ZnTa2N4 (Fd-3m) was studied in G0W0 with the Wannier-Mott model (from r²SCAN) (remark: with the binding by the Wannier-Mott model), where its computed G0W0+BSE optical gap equals 1.09 eV.
BaIn4Se7 (Pmn21) was studied in G0W0 with the Wannier-Mott model (from r²SCAN) (remark: with the binding by the Wannier-Mott model), where its computed G0W0+BSE optical gap equals 2.54 eV and its lowest direct excitonic transition energy from G₀W₀ and the Bethe–Salpeter equation equals 2.54 eV.
LuMoO4F (P21/c) was studied in G0W0 with the Bethe-Salpeter equation (from r²SCAN) (remark: estimated for the indirect exciton, with the direct one at 4.53 eV), where its computed G0W0+BSE optical gap equals 4.43 eV.